Q: What does r2SCAN shifted to the HSE06 gap give for La2EuS4 (space group I-42d)?
A: The refractive index at 589 nm (across c) is 3.03 and the refractive index at 589 nm (along c) is 3.23.

Task: estimate the WC result for ScNiC2 (space group Amm2, No. 38).
Answer: theoretical band gap 0.00 eV

Q: What does r2SCAN meta-GGA give for the 119Sn Mössbauer resonance in Sr4SnN4 (space group P-1, No. 2)?
A: The isomer shift against CaSnO3 or SnO2 (Sn) is 1.00 mm/s, the quadrupole splitting (Sn) is 0.39 mm/s, the field gradient Vzz (Sn) is -4.57 ×10²¹ V/m² and the field gradient's asymmetry (Sn) is 0.46.

Q: What does r2SCAN+U+rVV10 shifted to the HSE06 gap give for Ti3BrCl7 (space group P1)?
A: The refractive index at long wavelengths is 2.16, the electronic permittivity is 4.68, the refractive index at 589 nm is 1.68, the birefringence at long wavelengths is 0.518, the birefringence at 589 nm is 0.904 and the onset of direct absorption at 1 per μm is 1.55 eV.

Task: estimate the r2SCAN meta-GGA result for Ni12AlAs3 (space group P4/mmm, No. 123).
Answer: colour CIELAB (L*) 85, colour CIELAB (a*) -1, colour CIELAB (b*) 10 and colour CIELAB (C*) 10

Task: estimate the PET-MAD-S 1.6+D3(BJ) (machine-learned potential) result for MgZnSe2 (space group P-6m2, No. 187) (+3% uniaxial strain along [0001]).
Answer: volume 23.4 Å³/atom

Q: What does HSE06 hybrid DFT give for a pair made of a Ge dopant on a Si site and H in an interstitial position in β-Si3N4 (remark: some electrons of Ge_Si–H_i(-3) may be the host's own)?
A: The transition level above valence band (-1/-3) is 5.52 eV and the transition level below conduction band (-1/-3) is 0.26 eV.

Task: estimate the r2SCAN meta-GGA result for antifluorite Na2O.
Answer: highest phonon frequency 449 cm-1, highest longitudinal phonon frequency at gamma 449 cm-1, mean phonon frequency 243 cm-1, Debye temperature of the mean phonon frequency 467 K, widest phonon gap 0 cm-1 and zero point energy 45.2 meV/atom

Q: What does r2SCAN meta-GGA give for Sc3AsTe (space group P21/m, No. 11)?
A: The electrons per atom (filled shells, Te 5s) is 1.7, the band centre from the Fermi level (filled shells, Te 5s) is -12.73 eV, the electrons per atom (filled shells, Te 5p) is 4.6 and the band centre from the Fermi level (filled shells, Te 5p) is -4.44 eV.

Q: What does r2SCAN meta-GGA give for CsCl-type ThTe?
A: The work of adhesion to MgO(001) by r2SCAN is 0.32 J/m².

Q: What does r2SCAN+rVV10 give for LaYSe3 (space group Fddd, No. 70)?
A: The volume is 31.2 Å³/atom.

Q: What does WC give for CsCl-type CaO (at 6 GPa) (remark: doubtful: the pseudopotential, basis or grid may have caused an error)?
A: The mean electron effective mass is 0.53 m_e.
In experiments on CaO (phase not stated) at ambient pressure, the electron mass is 0.68 m_e (700 to 800 K, polaron, Hall mobility).

Task: estimate the r2SCAN meta-GGA result for La3AgSnS7 (space group P63, No. 173).
Answer: hole mass (in the ab plane) 1.1 m_e and hole mass (along c) 3.7 m_e

Task: estimate the r2SCAN meta-GGA result for CuAg3In (space group P-1).
Answer: states at the Fermi level per eV per atom of its element (Cu 3d) 0.077, states at the Fermi level per eV per atom of its element (Ag 4d) 0.043, states at the Fermi level per eV per atom of its element (In 5s) 0.082 and states at the Fermi level per eV per atom of its element (In 5p) 0.46

Task: estimate the r2SCAN meta-GGA result for Y2Al2Sn (space group P4/mbm).
Answer: states at the Fermi level 0.32 per eV per atom

Task: estimate the r2SCAN+rVV10 result for the Sr3AlAs3 (001) surface (space group Cmce, No. 64) (outermost layer Sr, subsurface 2 Sr).
Answer: theoretical gap at face 1.27 eV